{"compound": "RbAsF6", "space_group": "#148", "method": "r2SCAN", "nearest neighbours (As–F) [Å]": 1.74, "nearest neighbours (Rb–F) [Å]": 2.96}
{"compound": "Ca5Sn2P6", "space_group": "#55", "method": "r2SCAN", "nearest neighbours (Sn–P) [Å]": 2.48, "nearest neighbours (Ca–P) [Å]": 2.88}
{"compound": "Mg5VRh6", "space_group": "#65", "method": "r2SCAN", "nearest neighbours (V–Rh) [Å]": 2.55, "nearest neighbours (Mg–Rh) [Å]": 2.60}
{"compound": "Sc5Sn4", "space_group": "#193", "method": "r2SCAN", "nearest neighbours (Sc–Sn) [Å]": 2.85, "nearest neighbours (Sc–Sc) [Å]": 3.08}
{"compound": "Eu2Pd3Si", "space_group": "#166", "method": "r2SCAN", "nearest neighbours (Pd–Si) [Å]": 2.63, "nearest neighbours (Eu–Pd) [Å]": 3.04}
{"compound": "Ba10CuRu4O20", "space_group": "I4/m", "method": "r2SCAN", "nearest neighbours (Ru–O) [Å]": 1.92, "nearest neighbours (Cu–O) [Å]": 1.99, "nearest neighbours (Ba–O) [Å]": 2.68}
{"compound": "La4ZnTe3", "space_group": "#65", "method": "r2SCAN+rVV10", "nearest neighbours (La–Zn) [Å]": 3.12, "nearest neighbours (La–Te) [Å]": 3.21}
{"compound": "C12H17N3O7", "space_group": "#2", "method": "r2SCAN+rVV10", "nearest neighbours (H–O) [Å]": 0.97, "nearest neighbours (H–N) [Å]": 1.01, "nearest neighbours (C–H) [Å]": 1.08, "nearest neighbours (C–O) [Å]": 1.22, "nearest neighbours (C–N) [Å]": 1.29, "nearest neighbours (C–C) [Å]": 1.38}
{"compound": "Ag3Mn3TiS8", "space_group": "R-3m", "method": "r2SCAN", "nearest neighbours (Mn–S) [Å]": 2.45, "nearest neighbours (Ti–S) [Å]": 2.45, "nearest neighbours (Ag–S) [Å]": 2.68}
{"compound": "TiC5H5Cl3", "space_group": "P21/m", "method": "r2SCAN+rVV10", "nearest neighbours (C–H) [Å]": 1.08, "nearest neighbours (Ti–Cl) [Å]": 2.23}
{"compound": "Fe5Si2B", "space_group": "#140", "method": "r2SCAN", "nearest neighbours (B–B) [Å]": 2.21, "nearest neighbours (Fe–Fe) [Å]": 2.21, "nearest neighbours (Fe–B) [Å]": 2.22, "nearest neighbours (Fe–Si) [Å]": 2.31}
{"compound": "NbVMn2", "space_group": "Fm-3m", "method": "r2SCAN", "nearest neighbours (Nb–Mn) [Å]": 2.65, "nearest neighbours (V–Mn) [Å]": 2.65}
{"compound": "MgIn2Sn", "space_group": "#99", "method": "r2SCAN", "nearest neighbours (Mg–In) [Å]": 3.15, "nearest neighbours (Mg–Sn) [Å]": 3.15, "nearest neighbours (In–In) [Å]": 3.28}
{"compound": "PtAu3Ga2", "space_group": "#36", "method": "r2SCAN", "nearest neighbours (Pt–Ga) [Å]": 2.52, "nearest neighbours (Au–Ga) [Å]": 2.57}
{"compound": "C6H10Ag2I2N2S2", "space_group": "P-1", "method": "r2SCAN+rVV10", "nearest neighbours (C–H) [Å]": 1.09, "nearest neighbours (C–N) [Å]": 1.32, "nearest neighbours (C–S) [Å]": 1.68, "nearest neighbours (Ag–S) [Å]": 2.60, "nearest neighbours (Ag–I) [Å]": 2.77}
{"compound": "CrRh4CuGa2", "space_group": "P4/mmm", "method": "r2SCAN", "nearest neighbours (Cr–Rh) [Å]": 2.58, "nearest neighbours (Rh–Ga) [Å]": 2.58, "nearest neighbours (Rh–Cu) [Å]": 2.59}
{"compound": "MgIn5Sn", "space_group": "#123", "method": "r2SCAN", "nearest neighbours (In–Sn) [Å]": 3.14, "nearest neighbours (Mg–In) [Å]": 3.18}
{"compound": "CeNiBr6", "space_group": "#162", "method": "r2SCAN+U+rVV10", "nearest neighbours (Ni–Br) [Å]": 2.58, "nearest neighbours (Ce–Br) [Å]": 2.78}
{"compound": "NaTlFe2Br8", "space_group": "#12", "method": "r2SCAN+U+rVV10", "nearest neighbours (Fe–Br) [Å]": 2.33, "nearest neighbours (Na–Br) [Å]": 2.88, "nearest neighbours (Tl–Br) [Å]": 3.30}
{"compound": "MgSb4Se7", "space_group": "P-3m1", "method": "r2SCAN+rVV10", "nearest neighbours (Mg–Se) [Å]": 2.75, "nearest neighbours (Sb–Se) [Å]": 2.77}
{"compound": "Na4AgTeO6", "space_group": "#15", "method": "r2SCAN", "nearest neighbours (Te–O) [Å]": 1.89, "nearest neighbours (Ag–O) [Å]": 2.17, "nearest neighbours (Na–O) [Å]": 2.28}
{"compound": "C8H16CuN8Pt", "space_group": "#2", "method": "r2SCAN+rVV10", "nearest neighbours (N–H) [Å]": 1.02, "nearest neighbours (C–H) [Å]": 1.09, "nearest neighbours (C–N) [Å]": 1.16, "nearest neighbours (Pt–C) [Å]": 1.98, "nearest neighbours (Cu–N) [Å]": 2.01}
{"compound": "SrCeZn4", "space_group": "#44", "method": "r2SCAN", "nearest neighbours (Zn–Zn) [Å]": 2.64, "nearest neighbours (Ce–Zn) [Å]": 3.11, "nearest neighbours (Sr–Zn) [Å]": 3.17}
{"compound": "Fr2SrNb2O7", "space_group": "#12", "method": "r2SCAN", "nearest neighbours (Nb–O) [Å]": 1.85, "nearest neighbours (Sr–O) [Å]": 2.76, "nearest neighbours (Fr–O) [Å]": 2.94}
{"compound": "Nb5Rh4Pt", "space_group": "#123", "method": "r2SCAN", "nearest neighbours (Nb–Rh) [Å]": 2.78, "nearest neighbours (Pt–Pt) [Å]": 2.84}
{"compound": "PdV2Te6", "space_group": "#12", "method": "r2SCAN+rVV10", "nearest neighbours (Pd–Te) [Å]": 2.61, "nearest neighbours (V–Te) [Å]": 2.71}
{"compound": "Ca(HSeO4)2·H2O", "space_group": "#14", "method": "r2SCAN+rVV10", "nearest neighbours (H–O) [Å]": 0.98, "nearest neighbours (Se–O) [Å]": 1.61, "nearest neighbours (Ca–O) [Å]": 2.33}
{"compound": "Cs2U2TiS6", "space_group": "#12", "method": "r2SCAN+rVV10", "nearest neighbours (Ti–S) [Å]": 2.55, "nearest neighbours (U–S) [Å]": 2.73, "nearest neighbours (Cs–S) [Å]": 3.45}
{"compound": "K3In3RhO8", "space_group": "#166", "method": "r2SCAN", "nearest neighbours (Rh–O) [Å]": 2.04, "nearest neighbours (In–O) [Å]": 2.18, "nearest neighbours (K–O) [Å]": 2.71}
{"compound": "Rb3Ce2ScSe6", "space_group": "#12", "method": "r2SCAN+rVV10", "nearest neighbours (Sc–Se) [Å]": 2.78, "nearest neighbours (Ce–Se) [Å]": 2.98, "nearest neighbours (Rb–Se) [Å]": 3.38}
{"compound": "In3GaSn2", "space_group": "Cmmm", "method": "r2SCAN", "nearest neighbours (In–Ga) [Å]": 2.89, "nearest neighbours (Ga–Sn) [Å]": 3.04, "nearest neighbours (In–In) [Å]": 3.10}
{"compound": "K3PrHo2Te6", "space_group": "C2/m", "method": "r2SCAN+rVV10", "nearest neighbours (Ho–Te) [Å]": 3.08, "nearest neighbours (Pr–Te) [Å]": 3.19, "nearest neighbours (K–Te) [Å]": 3.43}